Calculated properties

* monoclinic Sb(SO$_4$)Cl (P2$_1$/m, monoclinic), element: Sb: r²SCAN range of ¹²¹Sb isomer shifts across sites 0.00 mm/s, nuclear quadrupole coupling constant (NQCC) of ¹²¹Sb 16.79 mm/s